Simulation summary

Q: What does r2SCAN+U give for SrCuO₂ (Cmcm)?
A: The net spin moment is 0.0 μ_B/atom.

Q: What does r²SCAN give for CeRhSi₂ (Cmcm)?
A: The net spin moment is 0.0 μ_B/atom.

Task: estimate the r²SCAN result for Ti₄TaFe₅ (P4/mmm).
Answer: net spin moment 0.0 μ_B/atom

Q: What does r²SCAN give for GdRu2SiC (Cmcm)?
A: The net spin moment is 0.0 μ_B/atom.

Task: estimate the MS2 result for Y5Sn3 (P63/mcm).
Answer: net spin moment 0.0 μ_B/atom

Q: What does SOGGA11 give for PdCo₂RhO₆ (R3) (R3 ordering, 100% unlike pairs)?
A: The net spin moment is 0.1 μ_B/atom.

Task: estimate the r2SCAN+rVV10 result for Na2Pd5AlI2Cl2 (I4/mmm).
Answer: net spin moment 0.0 μ_B/atom

Q: What does PBE+D3 give for C15 ZrCo2 (Fd-3m)?
A: The net spin moment is 0.0 μ_B/atom.

Q: What does r²SCAN give for Ga₈As₇P (F4̄3m)?
A: The net spin moment is 0.0 μ_B/atom.

Q: What does r2SCAN+rVV10 give for Sn₄As₃ (R3̄m)?
A: The net spin moment is 0.0 μ_B/atom.

Q: What does r2SCAN+U give for δ-Ce₁₁O₂₀?
A: The net spin moment is 0.1 μ_B/atom.

Q: What does r2SCAN+U give for CaMn(SO4)2 (P-3m1)?
A: The net spin moment is 0.0 μ_B/atom.

Q: What does optB86b-vdW give for TiCo₇ (Fm3̄m) (remark: doubtful)?
A: The net spin moment is 1.1 μ_B/atom.

Task: estimate the r2SCAN+U result for Li₄Co₃Ti₃Nb₂O₁₆ (Cm) (remark: the magnetic order is undecided).
Answer: net spin moment 0.1 μ_B/atom

Q: What does B3LYP give for Fe₂As (P4/nmm) (remark: in its own antiferromagnetic order)?
A: The net spin moment is 0.0 μ_B/atom.

Q: What does r2SCAN+rVV10 give for Na2TlBi3 (P-3m1)?
A: The net spin moment is 0.0 μ_B/atom.

Q: What does r2SCAN+rVV10 give for LiPF₆·3H₂O (P6₃mc)?
A: The net spin moment is 0.0 μ_B/atom.

Q: What does r2SCAN+rVV10 give for KCuBr2F (P21/m)?
A: The net spin moment is 0.0 μ_B/atom.

Q: What does PBEsol give for Cu₂NiCo (P4/mmm)?
A: The net spin moment is 0.5 μ_B/atom.

Task: estimate the r²SCAN result for Ag₂Mo₃O₉ (P3̄m1).
Answer: net spin moment 0.0 μ_B/atom

Q: What does r2SCANh give for Ag2HgSiSe4 (I-42m)?
A: The net spin moment is 0.0 μ_B/atom.

Task: estimate the r²SCAN result for MnRuSn (Pnma).
Answer: net spin moment 0.0 μ_B/atom

Task: estimate the HSE06 result for MnFe₈Ni₃ (Pmmm) (P = 5 GPa).
Answer: net spin moment 2.5 μ_B/atom

Q: What does r²SCAN give for CaZr₄P₅ (R3̄m)?
A: The net spin moment is 0.0 μ_B/atom.